DD-RSH-CAM run on In2TeO6 (P321), Cr incorporated on the In sublattice, 3f position, fractional coordinates 0.71, 0, 0.5 (remark: further charges may be stable) finished: transition level below conduction band (+2/+1) = 3.74 eV, transition level above valence band (+1/0) = 1.33 eV, transition level below conduction band (+1/0) = 3.10 eV
r²SCAN with HSE06 band edges run on α-Ga4GeO8 (C2/m), interstitial O finished: transition level below conduction band (+2/+1) = 3.85 eV, transition level above valence band (+1/0) = 1.49 eV, transition level below conduction band (+1/0) = 2.76 eV, transition level above valence band (0/-2) = 2.49 eV, transition level below conduction band (0/-2) = 1.75 eV
r²SCAN with HSE06 band edges run on Ba2ZnGe2O7 (P-421m), Ni on Zn's site finished: transition level below conduction band (+2/+1) = 4.99 eV, transition level above valence band (+1/0) = 2.03 eV, transition level below conduction band (+1/0) = 3.01 eV, transition level above valence band (0/-1) = 4.94 eV, transition level below conduction band (0/-1) = 0.10 eV
HSE06 run on Li4SrP2 (R-3m), Sr monovacancy finished: transition level below conduction band (+2/0) = 1.32 eV, transition level above valence band (0/-2) = 0.35 eV, transition level below conduction band (0/-2) = 1.30 eV